The (0001) surface of Ba2MgCu2 (R-3m) was studied in RPBE, where its DFT-RPBE adsorption energy E_ads of C equals 3.12 eV. Within r2SCAN+rVV10, potassium scandium neptunium sulfide (K₂ScNpS₄) (P2/m) is found to have a magnitude of ms(Np) with SOC of 3.40 μB and a net spin magnetic moment including spin–orbit interaction of 3.87 μB per formula unit.